DFT results

Q: What does DFT (PBE) give for Zr5Ge3 (P63/mcm)?
A: The unit cell volume (16 atoms) is 319.5 Å³ and the volume per atom is 19.97 Å³.

Task: estimate the PET-OMAD-S (machine-learned potential) result for cubic NaBaHgBi (F-43m).
Answer: unit cell volume 514.9 Å³ and number of atoms in the cell 16

Q: What does EAM (force field) give for trigonal FePt2Ni (P3m1)?
A: The unit cell volume (Z = 1) is 51.67 Å³ and the volume per atom is 12.92 Å³.

Task: estimate the SCAN result for WNb (Cmme).
Answer: unit cell volume (Z = 4) 133.4 Å³